{"compound": "In2F3", "space_group": "P-1, No. 2", "method": "r²SCAN", "elastic stiffness C45 [GPa]": 4.5, "elastic stiffness C46 [GPa]": 1.6, "elastic stiffness C56 [GPa]": -0.3}
{"compound": "IrMo2Ti8", "space_group": "C2/m, No. 12", "method": "r²SCAN", "elastic stiffness C11 [GPa]": 226, "elastic stiffness C12 [GPa]": 117, "elastic stiffness C13 [GPa]": 112, "elastic stiffness C22 [GPa]": 240, "elastic stiffness C23 [GPa]": 103, "elastic stiffness C33 [GPa]": 237}
{"compound": "AlTe", "space_group": "R-3m", "method": "r²SCAN+rVV10", "elastic stiffness C11 [GPa]": 73.5, "elastic stiffness C12 [GPa]": 20.4, "elastic stiffness C13 [GPa]": 8.7, "elastic stiffness C33 [GPa]": 29.6, "elastic stiffness C44 [GPa]": 8.8, "elastic stiffness C14 [GPa]": 0.5}
{"compound": "Cr3Nb3N", "space_group": "Fd-3m, No. 227", "method": "r²SCAN", "elastic stiffness C11 [GPa]": 392, "elastic stiffness C12 [GPa]": 126, "elastic stiffness C44 [GPa]": 110}